Computed values

Ir4CuPd3 (space group Fmm2) by BEEF-vdW => mean atomic volume 15 Å³/atom
Co1 Pt2 Zr1 (space group I4/mmm, No. 139) by r²SCAN => mean atomic volume 16 Å³/atom
AlGaTe2 (space group Cm) by SevenNet-l3i5+D3(BJ) (machine-learned potential) => mean atomic volume 31 Å³/atom
Pt1 Rh3 Si4 Y2 (space group P-4m2, No. 115) by r²SCAN => mean atomic volume 17 Å³/atom
Ge1 Rb2 Se4 Zn1 (space group I-42m, No. 121), -1% (100) biaxial strain by r²SCAN => mean atomic volume 28 Å³/atom
Ir5Ni (space group P4/mmm) by GGA-PBEsol => mean atomic volume 13 Å³/atom
Cu1 Ni2 Pd1 Sc4 (space group R-3m, No. 166), -0.5% (10-10) biaxial strain by MACE-MPA-0 (machine-learned potential) => mean atomic volume 17 Å³/atom
Cu3 Ga1 (space group I4/mmm, No. 139) by r²SCAN => mean atomic volume 12 Å³/atom